Simulation summary

compound  symmetry  functional  remark  result
NbVO5  Cm  DFT (PBEsol)  -  unit cell volume 181.2 Å³; number of formula units Z 2
cubic Cd3 Sb2  Pn-3m, cubic  DFT (PBE)  -  unit cell volume 323.2 Å³; number of atoms in the cell 10
monoclinic As2 Fe1 Mn1  C2/m, monoclinic  DFT (r2SCAN)  -  unit cell volume (Z = 2) 129.4 Å³
Zr2Ni7  C2/m  DFT (r2SCAN)  -  unit cell volume 227.5 Å³; number of formula units Z 2
triclinic Ca4 Cr1 Ni4 O28 P7  P1, triclinic  r2SCAN+U  -  unit cell volume (Z = 1) 505.1 Å³
orthorhombic Mg1 O6 W2  Pmn2$_1$, orthorhombic  r2SCAN+U  -  unit cell volume 208.3 Å³; number of formula units Z 2
tetragonal Ge2 Ni1 Y1 Zn1  I-4m2, tetragonal  r2SCAN+rVV10  -  unit cell volume 165.8 Å³; number of atoms in the cell 10; volume per atom 16.58 Å³
orthorhombic As2 Se3  Pnma, orthorhombic  r2SCAN+D4  -  unit cell volume (20 atoms) 503.6 Å³
sellaite (MgF$_2$)  -  DFT (PBE)  -  unit cell volume 67.67 Å³; number of atoms in the cell 6
tetragonal Ag1 O4 Os1  I-4, tetragonal  DFT (PBEsol)  doubtful  unit cell volume (Z = 2) 234.4 Å³
Ta6O  C2/m  SevenNet-l3i5 (machine-learned potential)  -  unit cell volume (Z = 4) 462.9 Å³; volume per atom 16.53 Å³
hexagonal Bi2 Ca1 Tl2  P6$_3$/mmc, hexagonal  DFT (LDA)  -  unit cell volume (10 atoms) 341.8 Å³
orthorhombic Se2 Te1 Zn3  Pmm2, orthorhombic  DFT (r2SCAN)  -  unit cell volume (12 atoms) 295.2 Å³
RbCuTaN2  P-4m2  DFT (PBE)  -  unit cell volume (5 atoms) 94.23 Å³; volume per atom 18.85 Å³
orthorhombic Ba2 O5 Sr1 Zr1  Imm2, orthorhombic  hybrid DFT (HSE06)  -  unit cell volume 330.7 Å³; number of formula units Z 2
V6Ga2CN  C2/m  SevenNet-l3i5 (machine-learned potential)  -  unit cell volume 242.2 Å³; number of atoms in the cell 20